Simulation summary

Within r2SCAN+U, monoclinic F7 Fe1 Re1 (#8) is found to have a unit cell volume of 256.3 Å³ and a number of atoms in the cell of 18.
Within HSE06, rhombohedral Ga2 P2 Sr1 (#166) is found to have a unit cell volume (hexagonal axes, Z = 3) of 336.9 Å³.
Within PBEsol, tetragonal Al2 Hg2 Li1 (#129) is found to have a unit cell volume (10 atoms) of 210.5 Å³.
Within r2SCAN, ScMgAuAl (F-43m) is found to have a unit cell volume of 295.8 Å³ and a number of atoms in the cell of 16.
triclinic Au1 Cu4 O4 P1 (#2) was studied in r2SCAN+rVV10, where its unit cell volume equals 932.8 Å³, its number of atoms in the cell equals 80 and its volume per atom equals 11.66 Å³.
Within revPBE, orthorhombic B1 Re3 (#63) is found to have a unit cell volume of 201.9 Å³ and a number of formula units Z of 4.
cubic H8 Lu3 Ti1 (#221) was studied in PET-OMAD-S (machine-learned potential), where its unit cell volume equals 110.3 Å³ and its number of formula units Z equals 1.
hexagonal Cs1 O2 Sm1 (#194) was studied in PBE, where its unit cell volume (8 atoms) equals 159.4 Å³ and its volume per atom equals 19.93 Å³.
Within rVV10, trigonal Hf1 Pt1 S6 Sn1 (#149) is found to have a unit cell volume of 203.1 Å³, a number of formula units Z of 1 and a volume per atom of 22.57 Å³.
trigonal Ge5 Li18 Si3 (#156) was studied in PET-OMat-S (machine-learned potential), where its unit cell volume equals 398.7 Å³, its number of atoms in the cell equals 26 and its volume per atom equals 15.33 Å³.
CdZn4S5 (R3m) was studied in PET-OMAD-S+D3(BJ) (machine-learned potential), where its unit cell volume (hexagonal axes, 30 atoms) equals 590.2 Å³ and its volume per atom equals 19.67 Å³.
Within Stillinger-Weber (force field), rhombohedral Cd3 Hg2 Te5 (#160) is found to have a unit cell volume (hexagonal axes) of 1016 Å³ and a number of formula units Z of 3.